Calculated properties

Mg3Se4Zn (space group Amm2, No. 38) was studied in DFT (PBEsol), where its unit cell volume (16 atoms) equals 421.3 Å³.